First-principles data

Sr₃Ta₂O₃S₄ in P6₃, #173 was studied in DFT-HSE06, where its E_f equals -2.26 eV/atom.

Cu₂MgMnS₄ in I4̄2m, #121 was studied in DFT-r2SCAN, where its E_f equals -0.79 eV/atom.

BaCaZn2Ge2 in P-3m1 was studied in r2SCAN+SOC, where its E_f equals -0.61 eV/atom.

Within DFT (LDA), MgPd₅Ag₂ in I4/mmm, #139 is found to have an E_f of -0.26 eV/atom.

Within DFT-r2SCAN, Pd₅GeP in P4/mmm, #123 is found to have an E_f of -0.46 eV/atom.

Within DFT-HSE06, HfNbPtS₆ in P3m1, #156 (remark: doubtful: it includes the strain energy of another functional's geometry) is found to have an E_f of -1.06 eV/atom.

VMnRh6 in P4/mmm was studied in DFT-r2SCAN, where its E_f equals -0.33 eV/atom.

CrBAsO in Pmc21 was studied in DFT-r2SCAN, where its E_f equals -0.69 eV/atom.

La₃YSe₆ in Pnnm, #58 was studied in r2SCAN+rVV10, where its E_f equals -2.33 eV/atom.

Within PBEsol+D3, Mg₂CdTeO₆ in R3, #146 is found to have an E_f of -1.93 eV/atom.

Fe2Cl3F in C2/m was studied in r2SCAN+U+rVV10, where its E_f equals -1.51 eV/atom.

SmPtAs in P63/mmc was studied in DFT-r2SCAN, where its E_f equals -1.41 eV/atom.

Within DFT-r2SCAN, TiNi2Cu in I4/mmm is found to have an E_f of -0.34 eV/atom.

ScTiC₂ in P6₃/mmc, #194 was studied in DFT-r2SCAN, where its E_f equals -0.73 eV/atom.

Within PET-OMat-S (machine-learned potential), InSnBi in I4mm is found to have an E_f of 0.04 eV/atom.

Within r2SCAN+rVV10, Rb₄CeSc₃Te₈ in R3̄m, #166 is found to have an E_f of -1.50 eV/atom.